a learned potential run on a-SiMgON (29 at.% Si, 8.7 at.% Mg, 53.6 at.% O and 8.7 at.% N) finished: density = 2.522 g/cm³, number density = 75.743 atoms/nm³, mean coordination of the cations = 4.142
r2SCAN run on RuO2 (ruthenium oxide) [P42/mnm] finished: density = 7.03 g/cm³, energy above competing phases = -208 meV/atom, cohesive energy = 5.19 eV/atom, states at Fermi level = 0.38 per eV per atom; vs experiment: density 6.97 g/cm³ (tetragonal, relative density), cohesive energy 5.02 eV per atom (heats of formation)
r²SCAN+U run on MgNi2O4 (magnesium nickel oxide) [I41/amd] finished: density = 4.90 g/cm³, energy above competing phases = 37 meV/atom
r2SCAN run on ZrSi2C3 [P3m1] finished: density = 4.134 g/cm³, mean distance to the nearest neighbour = 1.949 Å, lattice constant a = 3.234 Å, lattice constant c = 16.27 Å, mean distance from the Zr site to its 4 nearest neighbours = 2.127 Å
rVV10 run on Mg2GeZnO4 [Pmm2] finished: density = 4.483 g/cm³, mean distance to the nearest neighbour = 2.067 Å, lattice constant a = 4.237 Å, lattice constant b = 6.645 Å, lattice constant c = 3.297 Å, mean distance from the Ge site to its 4 nearest neighbours = 2.161 Å
r2SCAN run on AlB3C3 [P6322] finished: density = 2.57 g/cm³, energy above competing phases = 113 meV/atom, cohesive energy = 6.45 eV/atom
r2SCAN run on intermetallic Y4Ni3Sn4 [R3] finished: density = 6.72 g/cm³, energy above competing phases = 249 meV/atom, cohesive energy = 4.44 eV/atom, states at Fermi level = 0.56 per eV per atom
r²SCAN+rVV10 run on TiMo2Sb3Te4 [Fmm2] finished: density = 8.17 g/cm³, cohesive energy = 3.85 eV/atom
r2SCAN run on CaInIO6 [P-31c] finished: density = 5.16 g/cm³, energy above competing phases = -38 meV/atom, cohesive energy = 4.06 eV/atom
r2SCAN run on Rb2MgCdF6 (rubidium magnesium cadmium fluoride) [Fm-3m], +0.75% biaxial strain parallel to (001) finished: density = 4.597 g/cm³, mean distance to the nearest neighbour = 2.222 Å, shortest distance from F to its first shell of neighbours = 1.990 Å, longest distance from F to its first shell of neighbours = 2.243 Å, strain normal to the (001) plane = -0.463 %
r2SCAN run on CoNi8Sn2S2 (cobalt nickel tin sulfide) [I-4m2] finished: density = 8.14 g/cm³
r²SCAN+rVV10 run on Ra5Nb4O15 (radium niobium oxide) [P-3m1] finished: density = 8.08 g/cm³, energy above competing phases = -48 meV/atom, cohesive energy = 6.45 eV/atom
r²SCAN+rVV10 run on MgMoF8 (magnesium molybdenum fluoride) [P-1] finished: density = 3.23 g/cm³, energy above competing phases = 123 meV/atom, cohesive energy = 4.42 eV/atom
r2SCAN run on intermetallic Sc2CoAg [P4/mmm] finished: density = 6.00 g/cm³
r²SCAN+rVV10 run on Ge3Si5 [P-3m1] finished: density = 3.55 g/cm³, energy above competing phases = 25 meV/atom, cohesive energy = 4.51 eV/atom
r2SCAN run on ScIn3O3 (scandium indium oxide) [R3] finished: density = 6.12 g/cm³, energy above competing phases = 56 meV/atom, cohesive energy = 4.81 eV/atom, states at Fermi level = 0.14 per eV per atom
r2SCAN run on Y2Ni4SnSi3 [Amm2] finished: density = 6.410 g/cm³, mean distance to the nearest neighbour = 2.456 Å, lattice constant a = 5.823 Å, lattice constant b = 5.687 Å, lattice constant c = 9.631 Å, mean distance from the Ni site to its 6 nearest neighbours = 2.439 Å
r²SCAN+rVV10 run on amorphous silicon yttrium oxide (Y/(Si+Y) = 0.06) (remark: a learned potential made the glass) finished: density = 2.419 g/cm³, Young's modulus = 68.044 GPa, mean coordination of the cations = 4.098, mean bond length = 1.672 Å, formation energy = -3.003 eV/atom
vdW-DF3-opt2 run on 1T-SiTe2 finished: density = 5.73 g/cm³, energy above competing phases = 69 meV/atom, states at Fermi level = 0.58 per eV per atom; vs experiment: SiTe2 (phase not stated): density 4.39 g/cm³
r2SCAN run on SrZn2Sn2 [P21/m] finished: density = 6.23 g/cm³, energy above competing phases = -1 meV/atom, cohesive energy = 2.65 eV/atom, states at Fermi level = 0.18 per eV per atom
r²SCAN+U+rVV10 run on FeO(OH) [R3m] finished: density = 3.98 g/cm³, energy above competing phases = 57 meV/atom; vs experiment: FeO(OH) (goethite, Pnma): density 4.3 g/cm³ (specific gravity)
r2SCAN run on DyNi2Si2 (dysprosium nickel silicide) [I4/mmm] finished: density = 7.59 g/cm³, energy above competing phases = -59 meV/atom, states at Fermi level = 0.60 per eV per atom
r2SCAN run on CrAs2 (chromium arsenide) [C2/m] finished: density = 6.75 g/cm³
r²SCAN+rVV10 run on amorphous Si56B29Al15 oxynitride with 30% N (remark: a learned potential made the glass) finished: density = 2.376 g/cm³, Young's modulus = 95.005 GPa, mean coordination of the cations = 3.690, mean bond length = 1.625 Å, formation energy = -2.234 eV/atom
r2SCAN run on intermetallic Zr3PdBi7 [Pnma] finished: density = 10.70 g/cm³, cohesive energy = 3.71 eV/atom, states at Fermi level = 0.34 per eV per atom
r²SCAN+rVV10 run on intermetallic Ti3Sn [Pm-3m] finished: density = 5.97 g/cm³, energy above competing phases = 41 meV/atom, cohesive energy = 4.88 eV/atom, states at Fermi level = 0.85 per eV per atom; vs experiment: Ti3Sn (P63/mmc): density 6 g/cm³
r²SCAN+rVV10 run on amorphous Si67La27Ba6 oxide (remark: a learned potential made the glass) finished: density = 3.904 g/cm³, Young's modulus = 72.170 GPa, mean coordination of the cations = 5.120, mean bond length = 2.086 Å, formation energy = -3.235 eV/atom
r²SCAN+rVV10 run on NiTa4Te4 (nickel tantalum telluride) [Pbam] finished: density = 9.28 g/cm³
r2SCAN run on CaCdO2 (calcium cadmium oxide) [Pnma] finished: density = 5.613 g/cm³, mean distance to the nearest neighbour = 2.262 Å, lattice constant a = 5.833 Å, lattice constant b = 3.282 Å, lattice constant c = 11.40 Å, mean distance from the Ca site to its 7 nearest neighbours = 2.498 Å
r²SCAN+U run on Sr4Ni2O7 (strontium nickel oxide) [Cmce] finished: density = 5.37 g/cm³, energy above competing phases = 17 meV/atom
r²SCAN+rVV10 run on Mg3In2Se6 (magnesium indium selenide) [R3] finished: density = 4.24 g/cm³, energy above competing phases = 34 meV/atom, cohesive energy = 3.52 eV/atom
r²SCAN+rVV10 run on amorphous Hf71Si29 oxynitride with 43% N (remark: a learned potential made the glass) finished: density = 8.034 g/cm³, Young's modulus = 158.937 GPa, mean coordination of the cations = 5.398, mean bond length = 2.041 Å, formation energy = -2.605 eV/atom